SrGa₃Al (space group I4mm, tetragonal) was studied in DFT-r2SCAN, where its resistivity times mean free path, ρλ (along c) equals 56.72 10⁻¹⁶ Ω m².
BaPtGe₃ (space group I4mm, tetragonal) was studied in DFT-PBEsol, where its resistivity times mean free path, ρλ (along c) equals 21.94 10⁻¹⁶ Ω m².
Within DFT-r2SCAN, CaInGe (space group P6₃/mmc, hexagonal) is found to have a resistivity times mean free path, ρλ (along c) of 16.94 10⁻¹⁶ Ω m².